First-principles data

Calculations on magnesium cadmium zinc oxide (Mg2CdZnO4) in Cm with MACE-MPA-0 (machine-learned potential) yield a volume of the conventional unit cell (16 atoms) of 213.2 Å³.
Calculations on strontium bismuth oxide (SrBi2O6) in P-31m with PET-OMAD-S (machine-learned potential) yield a volume of the conventional unit cell (9 atoms) of 143.5 Å³ and a volume per atom of 15.94 Å³.
With r²SCAN, we obtain for BaGa2Ge2 in Cmcm a volume of the unit cell (Z = 4) of 483.6 Å³.
With PET-OMat-S (machine-learned potential), we obtain for niobium cobalt bismuth antimonide (Nb6Co2BiSb) in Pm a unit-cell volume of 184.6 Å³ and a number of formula units Z of 1.
Calculations on Ti3Os in Immm with r2SCAN+rVV10 yield a unit cell volume (8 atoms) of 125.0 Å³.
Calculations on thallium gold oxide (TlAuO) in Cmme with revPBE yield a cell volume (12 atoms) of 304.3 Å³.
With GGA-PBEsol, we obtain for rock-salt quicklime in Fm-3m a volume of the unit cell of 108.0 Å³ and a number of atoms in the cell of 8.
With r2SCANh, we obtain for LiBeAl3Si33C36 in Cm a unit-cell volume of 1513 Å³ and a number of atoms in the cell of 148.